{"formula": "LiBeP(001) surface", "sg": "P4/nmm", "case": "terminated by Li over P, from the bulk band edges", "xc": "r2SCAN meta-GGA", "surface IP [eV]": 3.15}
{"formula": "CaCoRuP2", "sg": "I-4m2", "xc": "r2SCAN meta-GGA", "principal component of the electric field gradient at the calcium site [×10²¹ V/m²]": -0.92, "ηQ(Ca)": 0.00, "absolute value of eQV_zz/h at the calcium nucleus [MHz]": 0.910, "highest NQR transition frequency for Ca [MHz]": 0.195, "principal component of the electric field gradient at the cobalt site [×10²¹ V/m²]": -1.53, "ηQ(Co)": 0.00}
{"formula": "rock-salt NaBr(110) surface", "sg": "Fm-3m", "case": "terminated by half a plane of NaBr over NaBr, from the bulk band edges", "xc": "HSE06 hybrid DFT", "surface IP [eV]": 7.07}
{"formula": "MgRhPt6", "sg": "P4/mmm", "xc": "r2SCAN meta-GGA", "average partial charge on magnesium by Bader partitioning [e]": 1.66, "average partial charge on rhodium by Bader partitioning [e]": 0.32, "average partial charge on platinum by Bader partitioning [e]": -0.33}
{"formula": "Ba2Ru7O18", "sg": "P-1", "xc": "r2SCAN shifted to the HSE06 gap", "589 nm index of refraction with vibration direction approximately normal to (100)": 3.05, "refractive index at 589 nm in a direction 3° from the b axis": 3.76, "principal refractive index at 589 nm (axis nearly normal to the ab plane)": 4.17}
{"formula": "TbCr6Ge6", "sg": "Amm2", "xc": "r2SCAN meta-GGA", "modulus of rigidity (G) [GPa]": 78.8, "Young modulus [GPa]": 179, "Poisson's ratio ν": 0.14, "mass density [g cm⁻³]": 7.30, "bulk modulus B [GPa]": 77.6, "universal anisotropic index": 0.29}
{"formula": "La3Mn4Sn4", "sg": "Immm", "case": "u: 5.0, double counting: fixed, bands: pbesol, kelvin: 600", "xc": "PBEsol+DMFT at 600 K with U = 5 eV and a fixed double counting", "magnetic-ion contribution to the states at the poorer edge of the DMFT gap (0 if there is no gap or a wide band sets it) [%]": 0.00}
{"formula": "HfMoGe", "sg": "Pnma", "case": "+1% biaxial strain in the (010) plane, other dimensions held", "xc": "DFT (PBEsol)", "lowest zone-center optical phonon frequency (negative if imaginary) [cm⁻¹]": 79.80}
{"formula": "TaSnSSe3", "sg": "P3m1", "case": "strained +4.5% in shear between [11-20] and [1-100]", "xc": "r2SCAN+D3(BJ)", "lowest zone-center optical phonon frequency (negative if imaginary) [cm⁻¹]": 21.74}
{"formula": "Ca2PdPtZn", "sg": "Imm2", "xc": "r2SCAN meta-GGA", "remark": "metallic, and in good metals electrons carry most of the heat", "K/G": 2.35, "longitudinal sound velocity [km s⁻¹]": 4.15, "transverse sound velocity [km s⁻¹]": 2.16, "average elastic wave velocity vm [km s⁻¹]": 2.42, "ΘD [K]": 261, "minimum phonon thermal conductivity [W/mK]": 0.62}
{"formula": "K2Tl3InBr6", "sg": "C2", "xc": "r2SCAN meta-GGA", "remark": "without LO-TO splitting", "top zone-centre optical mode [cm⁻¹]": 126}
{"formula": "C9H6CoN6O2(100) surface", "sg": "C2/m", "case": "terminated by N over N, from the bulk band edges", "xc": "r2SCAN+rVV10", "surface IP [eV]": 5.25}
{"formula": "BaBiMgF7", "sg": "P2_1/c", "case": "at 300 kelvin", "xc": "r2SCAN meta-GGA", "cubic force at classical thermal amplitudes (% of harmonic)": 21, "4ph percentage of the scattering rate of heat-carrying modes": 15, "tunnelling contribution as a percentage of thermal conductivity": 64}
{"formula": "Nd2WO6", "sg": "C2/c", "xc": "r2SCAN meta-GGA", "conduction-band density-of-states effective mass [m_0]": 5.0, "conduction-band effective DOS at room temperature [cm⁻³]": 2.8e+20, "gap to the next-higher conduction band [eV]": 0.00, "effective hole mass [m_0]": 2.7, "density-of-states mass md* for holes [m_0]": 5.5, "effective DOS Nv (T = 300 K) [cm⁻³]": 3.3e+20}
{"formula": "Rb2CuCl3", "sg": "I4/mmm", "xc": "DFT (PBEsol)", "hole effective mass mh* harmonically averaged over directions [m_0]": 2.223, "arithmetic mean of the Voigt and Reuss shear moduli [GPa]": 6.90, "Young's modulus E in the Hill approximation [GPa]": 17.84, "elastic modulus C11 [GPa]": 18.10, "elastic modulus C12 [GPa]": 10.67}
{"formula": "MnInGaF6", "sg": "P312", "xc": "r2SCAN+U", "nearest-neighbour Ga–F distance [Å]": 1.90, "nearest-neighbour Mn–F distance [Å]": 2.13, "nearest-neighbour In–F distance [Å]": 2.76}
{"formula": "Ti6CN", "sg": "P-31c", "xc": "r2SCAN meta-GGA", "3d-projected electron count per Ti site in the occupied bands": 2.8, "Ti 3d-band center vs. EF (occupied states) [eV]": -1.41, "2p-projected electron count per C site in the occupied bands": 3.4, "C 2p-band center vs. EF (occupied states) [eV]": -3.38, "2p-projected electron count per N site in the occupied bands": 4.2, "N 2p-band center vs. EF (occupied states) [eV]": -5.12}
{"formula": "C10H22Cl2CuN2", "sg": "C2", "xc": "r2SCAN+rVV10", "electron effective mass m* [m_0]": 33.00}
{"formula": "BaGe7As10P2", "sg": "P-1", "xc": "SevenNet-l3i5 (machine-learned potential)", "arithmetic mean of the Voigt and Reuss shear moduli [GPa]": 13.01, "Young's modulus E in the Hill approximation [GPa]": 33.59, "ω_max(Γ) of the simulation cell [cm⁻¹]": 317.3, "mixing energy relative to BaGe7P12 and BaGe7As12 in the R-3 structure [meV/atom]": 10.64, "Poisson's ratio νH in the Hill approximation": 0.291, "vL (polycrystal) [km s⁻¹]": 3.019}
{"formula": "amorphous Hf50Zr34Al16 oxynitride with 23% N", "xc": "r2SCAN+rVV10", "remark": "a learned potential made the glass", "ρ [g cm⁻³]": 7.466, "Young modulus [GPa]": 155.563, "mean cation coordination number": 5.898, "average bond length [Å]": 2.093, "ΔE_form [eV per atom]": -3.140}
{"formula": "glassy As0.42Sb0.17Te0.12Se0.29", "xc": "r2SCAN+rVV10", "remark": "a learned potential made the glass", "ρ [g cm⁻³]": 5.020, "Young modulus [GPa]": 18.440, "⟨CN⟩": 2.643, "average bond length [Å]": 2.575, "ΔE_form [eV per atom]": 0.002}
{"formula": "Ti3MoNi2", "sg": "P4/mmm", "xc": "r2SCAN+rVV10", "DOS within ~0.4 eV of EF [states/eV per atom]": 1.015}
{"formula": "ScHf3As4", "sg": "I4/mmm", "xc": "r2SCAN meta-GGA", "real part of the relative permittivity at 633 nm": 3.5, "imaginary part of the dielectric function at 633 nm": 8.6}
{"formula": "LaFeP", "sg": "P4/nmm", "xc": "r2SCAN+rVV10", "imaginary part of the interband dielectric function at 0.5 eV": 20, "imaginary part of the interband dielectric function at 0.75 eV": 27, "imaginary part of the interband dielectric function at 1 eV": 28, "imaginary part of the interband dielectric function at 1.25 eV": 32, "imaginary part of the interband dielectric function at 1.5 eV": 29, "imaginary part of the interband dielectric function at 2 eV": 16}
{"formula": "CH3OSCl", "sg": "P2_1/c", "xc": "r2SCAN+rVV10", "principal component of the electric field gradient at the sulfur site [×10²¹ V/m²]": -21.4, "ηQ(S)": 0.66, "absolute value of eQV_zz/h at the sulfur nucleus [MHz]": 35.9, "highest NQR transition frequency for S [MHz]": 19.2, "principal component of the electric field gradient at the chlorine site [×10²¹ V/m²]": 29.4, "ηQ(Cl)": 0.05}
{"formula": "Au2AsTe", "sg": "Cm", "xc": "r2SCAN+rVV10", "imaginary part of the interband dielectric function at 3 eV": 15, "imaginary part of the interband dielectric function at 5 eV": 7.8}
{"formula": "Sc4IrPd2Zn", "sg": "R-3m", "xc": "r2SCAN meta-GGA", "N_3d(EF) of Sc in states/(eV·Sc atom)": 0.53, "N_5d(EF) of Ir in states/(eV·Ir atom)": 0.22, "N_4d(EF) of Pd in states/(eV·Pd atom)": 0.24, "N_3d(EF) of Zn in states/(eV·Zn atom)": 0.009}
{"formula": "Zr3PdPt2Zn2In", "sg": "Amm2", "xc": "r2SCAN meta-GGA", "remark": "metallic, and in good metals electrons carry most of the heat", "K/G": 2.80, "longitudinal sound velocity [km s⁻¹]": 4.60, "transverse sound velocity [km s⁻¹]": 2.27, "average elastic wave velocity vm [km s⁻¹]": 2.54, "ΘD [K]": 289, "minimum phonon thermal conductivity [W/mK]": 0.74}
{"formula": "BaIrP", "sg": "P2_13", "case": "p-type conduction", "xc": "HSE06 + spin-orbit coupling", "max. power factor/τ (T = 300 K) [×10¹⁰ W/(m K² s)]": 0.35, "max. power factor/τ (T = 600 K) [×10¹⁰ W/(m K² s)]": 1.3, "max. power factor/τ (T = 900 K) [×10¹⁰ W/(m K² s)]": 2.3}
{"formula": "Cu2Si3", "sg": "P-3m1", "xc": "DFT (PBEsol)", "average volume per atom [A^3/atom]": 14.4}
{"formula": "LaNiO3", "sg": "Imma", "xc": "HSE06 hybrid DFT", "calculated energy gap [eV]": 0.00, "expt.": "LaNiO3 (phase not stated): band gap = 0 eV (metallic, no gap)"}
{"formula": "YScS3", "sg": "Pnma", "xc": "r2SCAN meta-GGA", "convex hull distance ΔE_hull [meV/atom]": 11, "E_coh [eV per atom]": 5.70, "mass density [g cm⁻³]": 3.59, "expt.": "YScS3 (orthorhombic, Pna21): density = 3.63 g/cm³ (single crystal, X-ray density)"}